* alpha-CsHF2 in I4/mcm: BSE on r²SCAN fluorine K-edge XANES linear dichroic signal 1.34 Mb, energy of the first F K-edge peak below the conduction band minimum (BSE) 0.9 eV